When Al$_{2}$GaInSb$_{2}$As$_{2}$ (space group Cm) is calculated with DFT-r2SCAN, the cell volume V is 437.6 Å³ and the number of formula units Z is 2.